DFT results

Compound & Space group & System & Theory & Upper cut-off frequency enclosing 50% of the integrated spectral thermal conductivity κ(ω) for 100 nm grains [cm⁻¹] & Upper cut-off frequency enclosing 90% of the integrated spectral thermal conductivity κ(ω) for 100 nm grains [cm⁻¹] \\
\hline
ordered Mg$_{0.25}$Zn$_{0.75}$CO$_3$ & R$\bar{3}$, rhombohedral & at 600 K & DFT (r2SCAN) & 93 & 305 \\
LuPrO$_3$ perovskite & - & at 300 K & DFT (r2SCAN) & 62 & 310 \\